Calculated properties

Crystal & Symmetry & Functional & Logarithmic volume derivative of the magnetic moment & Bulk modulus B [GPa] \\
\hline
Al2Y5Ge & I4/mcm & r2SCAN & -2.71 & 54.9 \\
Al4TiY & F-43m & r2SCAN & 1.52 & 96.0 \\